Computed values

RhAlCu2O4 (space group No. 10)
functional: DFT-r2SCAN
unit-cell volume (Z = 1): 86.16 Å³

PdBiS (space group No. 198)
functional: DFT-r2SCAN
unit-cell volume (12 atoms): 255.6 Å³

ZnSr2BaTe4 (space group No. 10)
functional: MACE-MPA-0 (machine-learned potential)
unit-cell volume: 296.1 Å³
number of formula units Z: 1

BaCu2O2 (space group I41/amd)
functional: DFT-PBEsol
unit-cell volume (Z = 4): 320.4 Å³

Pu2Ac2O7 (space group No. 227)
functional: r2SCAN+U
unit-cell volume (Z = 8): 1467 Å³

YLa3Te4F4 (space group No. 10)
functional: DFT-HSE06
unit-cell volume (Z = 1): 329.7 Å³

NbRuSr2O6 (space group No. 123)
functional: DFT-PBEsol
unit-cell volume (Z = 1): 124.5 Å³
volume per atom: 12.45 Å³

V2MgO5 (space group No. 63)
functional: r2SCAN+rVV10
unit-cell volume (Z = 4): 398.7 Å³
volume per atom: 12.46 Å³